* Li$_{2}$Mg(SeO$_{3}$)$_{2}$ in P$\bar{3}$: r²SCAN+rVV10 unit-cell volume (Z = 1) 139.2 Å³, volume per atom 12.65 Å³